Simulation summary

rev-vdW-DF2 run on Pt2TeSCl4 (space group P1, #1) finished: VRH shear modulus G = 13.13 GPa, E_VRH = 33.32 GPa, maximum phonon frequency at Γ (simulation cell) = 375.0 1/cm, mixing enthalpy with respect to P-1 PtTeCl2 and P-1 PtSCl2 = 13.11 meV atom⁻¹, polycrystalline Poisson's ratio ν (Hill average) = 0.268
DFT-r2SCAN run on Cs2YHg3F12 (space group R-3m) finished: cell volume per atom = 22 Å3/atom